formula & space group & theory & remark & result \\
\hline
Nb$_{2}$RuPtSn$_{2}$ & I-42d & r²SCAN & - & calculated least direct gap 0.79 eV; calculated band gap with spin-orbit coupling 0.73 eV \\
Cs2TlMoF6 & Fm-3m & HSE06 & - & calculated least direct gap 3.93 eV \\
SOBr$_{2}$ & Pca2$_{1}$ & HSE06 & - & calculated least direct gap 3.65 eV; calculated band gap with spin-orbit coupling 3.56 eV \\
AlPO4 & P6222 & GW (G₀W₀@r2SCAN) & - & calculated least direct gap 9.47 eV; quasiparticle weight at valence top 0.82; quasiparticle weight at conduction bottom 0.89 \\
AgNb13O33 & C2 & r²SCAN & - & calculated least direct gap 2.23 eV \\
BaMoF6 & R-3 & HSE06 & - & calculated least direct gap 2.37 eV \\
CsPr$_{3}$CTe$_{3}$ & P6$_{3}$/m & HSE06 & 4f levels left out & calculated least direct gap 0.26 eV \\
Lu$_{2}$PoO$_{2}$ & I4/mmm & HSE06 & - & calculated least direct gap 2.18 eV; calculated band gap with spin-orbit coupling 0.67 eV; calculated least direct gap with spin-orbit coupling 1.39 eV \\